DFT results

Calculations on Ba3Sc2O6 (103) in No. 139 (top layer Ba, then 2 O, from the bulk band edges) with r²SCAN yield a surface electron affinity χ of 0.77 eV. With HISS, we obtain for Bi2Te2Se (100) in No. 11 (12.3 Å slab) a surface electron affinity χ of 4.56 eV. Calculations on InB2P2As (11-20) in No. 156 (5.2 Å slab) with HISS (remark: doubtful: this k-mesh is coarse for a metal) yield a surface electron affinity χ of 4.22 eV. With r²SCAN+U, we obtain for ZnFe2(SeO3)4 (010) in No. 7 (top layer 2 O, then Se, from the bulk band edges) a surface electron affinity χ of 4.98 eV. With r²SCAN, we obtain for the (130) surface of BaZnO2 in Cmcm (ending in Zn over Ba, from the bulk band edges) a surface electron affinity χ of 0.90 eV. Experimentally, the (110) surface of InP (F-43m) has a surface electron affinity of 4.38 eV (single crystal, (110) face, photoelectric threshold minus gap). Calculations on the (110) surface plane of InP (indium monophosphide) (10.4 Å slab) with HSE12s yield a surface electron affinity χ of 3.95 eV. With HSEsol, we obtain for the (110) surface plane of ZnGeN2 (zinc germanium dinitride) in No. 122 (6.4 Å slab) a surface electron affinity χ of 3.94 eV. With vdW-DF-cx, we obtain for an atomically thin sheet of At (astatine) in No. 64 (4L) a surface electron affinity χ of 4.88 eV. Calculations on YAl3C3 (0001) in No. 194 (top layer half a layer of Y, then C, from the bulk band edges) with HSE06 yield a surface electron affinity χ of 1.32 eV. With r²SCAN, we obtain for the (010) surface of ZrMo2O8 in Pmn21 (ending in half a plane of O over O, Mo, 2 O, Zr, half a plane of O and O, from the bulk band edges) a surface electron affinity χ of 6.68 eV. With r²SCAN, we obtain for Cs3AlGe2O7 (110) in No. 15 (top layer half a layer of Cs4O2, then Ge, from the bulk band edges) a surface electron affinity χ of 0.18 eV. Calculations on Magnéli phase trivanadium pentoxide (001) in No. 13 (top layer half a layer of O, then 2 O and 2 V, from the bulk band edges) with r²SCAN+U yield a surface electron affinity χ of 4.49 eV. With r²SCAN+D3(BJ), we obtain for an atomically thin sheet of AgCoCl3 in No. 36 (2L) (remark: not the ground state) a surface electron affinity χ of 5.12 eV. Calculations on the (010) surface of Ru2Ge3 in Pbcn (ending in 2 Ge over 2 Ru, from the bulk band edges) with HSE06 yield a surface electron affinity χ of 3.21 eV. Calculations on an atomically thin sheet of MnC2O6 in No. 148 (2L) with r²SCAN yield a surface electron affinity χ of 5.72 eV. Calculations on the (100) surface of Cd2SnGeAs4 in I-4 (12.0 Å film) with GGA-PBEsol yield a surface electron affinity χ of 4.20 eV. Calculations on the (10-11) surface of Sr3(BO3)P in P63/mmc (ending in half a plane of P over Sr, from the bulk band edges) with r²SCAN yield a surface electron affinity χ of 0.39 eV. Calculations on Ca3ZnO4 (210) in No. 123 (top layer Ca2O2, then CaZnO2, from the bulk band edges) with r²SCAN yield a surface electron affinity χ of 0.56 eV. With r²SCAN+rVV10, we obtain for the (10-2) surface of C8H8Cu2N8 in P21/c (ending in N (out of CNH) over CH (out of CNH) and H, from the bulk band edges) a surface electron affinity χ of 3.23 eV. With r²SCAN, we obtain for the (101) surface plane of CaMoO4 (calcium molybdenum oxide) in No. 141 (top layer Ca, then 2 O, from the bulk band edges) a surface electron affinity χ of 2.45 eV. Calculations on the (310) surface of Zn3BeS4 in P-43m (ending in Zn (out of Zn2S2) over S, Zn2S (out of Zn2S2), S, Be (out of ZnBe) and S, from the bulk band edges) with r²SCAN yield a surface electron affinity χ of 2.34 eV. With r²SCAN, we obtain for the (114) surface of Hf3ZrO8 in I-42m (ending in half a plane of O over half a plane of O and HfZr, from the bulk band edges) a surface electron affinity χ of 3.27 eV. With HSE06, we obtain for Ca3InN3 (111) in No. 63 (top layer Ca, then CaN, from the bulk band edges) a surface electron affinity χ of 2.19 eV. With HSE06, we obtain for Ag2F5 (001) in No. 2 (top layer F, then F and 2 Ag, from the bulk band edges) a surface electron affinity χ of 7.09 eV.